Within r2SCAN+D3(BJ), Al2SeSH2 (P1, No. 1) is found to have a mean S–neighbor distance (3 nearest neighbors) of 2.317 Å.